Computed values

compound & space group & method & result \\
\hline
Na2CdI4 & Cmmm, no. 65 & r2SCAN+D4 & lowest zone-center optical phonon frequency (negative if imaginary) 39.84 cm-1; orientationally averaged electronic relative permittivity εr,∞ 3.643; directionally averaged long-wavelength refractive index 1.909 \\
Ca6SSe3Te2 & C2/m, no. 12 & PBEsol & lowest zone-center optical phonon frequency (negative if imaginary) 58.42 cm-1; orientationally averaged electronic relative permittivity εr,∞ 6.158; lattice thermal conductivity at room temperature, averaged over x, y and z 4.594 W/(m K); direction-averaged lattice contribution to the thermal conductivity at room temperature with every element isotopically pure 4.688 W/(m K); directionally averaged long-wavelength refractive index 2.481 \\